Simulation summary

palladium platinum germanide PdPt6Ge in Fmmm by r2SCAN meta-GGA → convex hull distance ΔE_hull 73 meV atom⁻¹, cohesive energy (E_coh) 5.37 eV/atom, total DOS at the Fermi energy 1.17 per eV per atom, Sommerfeld constant without mass enhancement 22.08 mJ/(mol K²), ρ 18.41 g cm⁻³, formation energy per atom including spin-orbit coupling -0.101 eV/atom
Mg-Ta-Ir compound Mg5TaIr6 in Immm by r2SCAN meta-GGA → convex hull distance ΔE_hull 18 meV atom⁻¹, cohesive energy (E_coh) 5.46 eV/atom, total DOS at the Fermi energy 0.33 per eV per atom, Sommerfeld constant without mass enhancement 9.4 mJ/(mol K²), ρ 13.49 g cm⁻³, formation energy per atom including spin-orbit coupling -0.508 eV/atom
La-Pd-Au-Al compound La2PdAu3Al4 in P-4m2 by r2SCAN meta-GGA → convex hull distance ΔE_hull 0.0 meV atom⁻¹, cohesive energy (E_coh) 4.51 eV/atom, total DOS at the Fermi energy 0.51 per eV per atom, Sommerfeld constant without mass enhancement 12.1 mJ/(mol K²), ρ 8.77 g cm⁻³, formation energy per atom including spin-orbit coupling -0.883 eV/atom
iron silicide Fe11Si5 in Pm-3m by r2SCAN meta-GGA → convex hull distance ΔE_hull 64 meV atom⁻¹, cohesive energy (E_coh) 4.83 eV/atom, total DOS at the Fermi energy 0.53 per eV per atom, Sommerfeld constant without mass enhancement 20.0 mJ/(mol K²), ρ 7.39 g cm⁻³